Computed values

formula & space group & theory & remark & result \\
\hline
K2PbMnBr6 & R-3, rhombohedral & r2SCAN+U+rVV10 & - & net magnetic moment 0.00 μB/formula unit \\
Hf4MnFe3 & P4/mmm, tetragonal & DFT (LDA) & - & magnetic moment 0.00 μB/formula unit \\
Zr2NI2 & P-3m1, trigonal & rev-vdW-DF2 & - & total spin moment per formula unit 0.00 μB \\
NpPt2Ge2 & P2_1/c, monoclinic & DFT (PBEsol) & - & net magnetic moment 0.00 μB per formula unit \\
VCr2C2 & Cmcm, orthorhombic & DFT (r2SCAN) & - & total spin moment 0.00 μB/formula unit \\
K2BiTaO6 & P4/mbm, tetragonal & DFT (r2SCAN) & - & magnetic moment per formula unit 0.00 μB \\
TlNiS & I4_1/a, tetragonal & DFT (LDA) & - & total spin moment per formula unit 0.00 μB \\
Ni3Fe & C2/m, monoclinic & LAK & - & total magnetic moment 5.15 μB per formula unit \\
Pd4InAl & P4/nmm, tetragonal & r2SCAN+rVV10 & - & magnetic moment 0.00 μB per formula unit \\
YCo2B2C & I4/mmm, tetragonal & DFT (r2SCAN) & - & total magnetic moment 0.00 μB/formula unit \\
Mg2AuGa & Fm-3m, cubic & DFT (r2SCAN) & - & total magnetic moment 0.00 μB/formula unit \\
Ta6WFe6 & R-3m & DFT (r2SCAN) & - & net magnetic moment 0.00 μB/formula unit \\
Ti3Co3Si2Ge & P-6, hexagonal & DFT (r2SCAN) & another spin order may be lower & total spin moment per formula unit 1.13 μB \\
RbErZnO3 & P6_3/mmc, hexagonal & DFT (r2SCAN) & 4f moments left out & magnetic moment 0.00 μB per formula unit \\
BiTa2S7 & Pm, monoclinic & r2SCAN+rVV10 & - & total magnetic moment 0.07 μB/formula unit \\
KCoVSiO6 & C2, monoclinic & r2SCAN+U & the magnetic order is undecided & magnetic moment 3.0 μB per formula unit \\
Ti11Se4 & C2/m, monoclinic & DFT (r2SCAN) & - & total magnetic moment 0.00 μB/formula unit \\
Cs2V2O5 & C2/m, monoclinic & DFT (r2SCAN) & - & magnetic moment 0.00 μB/formula unit \\
La2Al2Ge & Cmcm, orthorhombic & DFT (r2SCAN) & the magnetic order is undecided & total magnetic moment 0.54 μB per formula unit \\
Ni3Bi2S2 & I2_13, cubic & r2SCAN+rVV10 & - & total spin moment 0.00 μB per formula unit \\
potassium triiodomercurate(II) (KHgI3) & Pna2_1, orthorhombic & r2SCAN+rVV10 & - & net magnetic moment 0.00 μB/formula unit \\
Cr3Ir & Pm-3n & BEEF-vdW & in its own antiferromagnetic order & net magnetic moment 0.00 μB/formula unit \\
Li3Sr2CaBi3 & P63/mcm & r2SCAN+rVV10 & - & M_tot per f.u. 0.00 Bohr magnetons \\
LuTiTaO6 & P21/c & hybrid DFT (HSE06) & - & net magnetic moment 0.00 μB per formula unit \\
Cs2V4O11 & Pmm2, orthorhombic & DFT (r2SCAN) & - & magnetic moment 0.00 μB per formula unit \\
Pb2(CO3)I2 & P4/mbm & r2SCAN+rVV10 & - & net magnetic moment 0.00 μB per formula unit \\
Sc6Zn2Al & Immm, orthorhombic & DFT (r2SCAN) & - & magnetic moment 0.00 μB per formula unit \\
RuIrCo3 & I4mm, tetragonal & DFT (PBE) & another spin order may be lower & net magnetic moment 4.45 μB/formula unit \\
NaLi5O3 & R-3m & DFT (r2SCAN) & - & net magnetic moment 0.00 μB/formula unit \\
MnFe3Al & P2_1/c, monoclinic & DFT (r2SCAN) & - & total spin moment 10.83 μB per formula unit \\
Co2PdTe4 & Fd-3m & DFT (r2SCAN) & - & magnetic moment per formula unit 0.00 μB \\
K2Os3NbO12 & C2, monoclinic & DFT (r2SCAN) & - & magnetic moment per formula unit 0.00 μB \\